According to HSE06, the hydrogen interstitial neighboring carbon incorporated on the oxygen sublattice in bixbyite indium(III) oxide in Ia-3 (remark: the host may rearrange around C_O–H_i(+3)) has a metastable transition level above valence band (+4/+3) of 1.35 eV, a metastable transition level below conduction band (+4/+3) of 1.25 eV, a metastable transition level above valence band (+3/+2) of 2.37 eV and a metastable transition level below conduction band (+3/+2) of 0.23 eV.
According to r2SCAN, a lanthanum monovacancy neighboring germanium incorporated on the lanthanum sublattice in A-type lanthana (remark: the host may rearrange around Ge_La–v_La(-4); Ge_La–v_La(-4) may not be converged; Ge_La–v_La can rearrange into a lower defect) has a metastable transition level above valence band (-3/-4) of 2.31 eV.
At the HSE06 level, B on Ge's site next to interstitial F in diamond-cubic Ge in Fd-3m shows a metastable transition level above valence band (-1/-2) of 0.45 eV and a metastable transition level below conduction band (-1/-2) of 0.29 eV.
According to HSE06, titanium incorporated on the hafnium sublattice neighboring tin incorporated on the hafnium sublattice in monoclinic hafnia in P2_1/c has a metastable transition level above valence band (-1/-2) of 4.89 eV, a metastable transition level below conduction band (-1/-2) of 0.80 eV, a metastable transition level above valence band (-2/-3) of 4.40 eV and a metastable transition level below conduction band (-2/-3) of 1.29 eV.
At the r2SCAN level, a nitrogen monovacancy neighboring titanium incorporated on the silicon sublattice in β-silicon nitride shows a metastable transition level above valence band (+3/+2) of -0.15 eV and a metastable transition level above valence band (+2/+1) of -0.55 eV.
According to HSE06, a native oxygen interstitial neighboring carbon incorporated on the silicon sublattice in alpha-quartz silicon dioxide has a metastable transition level above valence band (0/-1) of 4.95 eV and a metastable transition level below conduction band (0/-1) of 2.83 eV.
At the HSE06 level, the hydrogen interstitial neighboring strontium incorporated on the hafnium sublattice in ordered Hf0.5Zr0.5O2 in Pc (an ordered alloy) (remark: the host may rearrange around Sr_Hf–H_i(+1)) shows a metastable transition level above valence band (+1/0) of 1.31 eV and a metastable transition level below conduction band (+1/0) of 4.28 eV.
At the r2SCAN level, phosphorus incorporated on the nitrogen sublattice neighboring magnesium incorporated on the gallium sublattice in gallium(III) nitride (remark: Mg_Ga–P_N(+5) may not be converged; Mg_Ga–P_N can rearrange into a lower defect) shows a metastable transition level above valence band (+5/+4) of 1.11 eV.
At the HSE06 level, calcium incorporated on the zirconium sublattice neighboring carbon incorporated on the oxygen sublattice in monoclinic zirconium dioxide in P2_1/c shows a metastable transition level above valence band (-3/-4) of 3.66 eV and a metastable transition level below conduction band (-3/-4) of 1.55 eV.
At the r2SCAN level, C on As's site next to a vacancy of As in zinc-blende GaAs in F-43m shows a metastable transition level above valence band (+2/+1) of 0.21 eV, a metastable transition level above valence band (+1/0) of -0.11 eV, a metastable transition level above valence band (0/-1) of 0.88 eV and a metastable transition level above valence band (-1/-2) of 0.89 eV.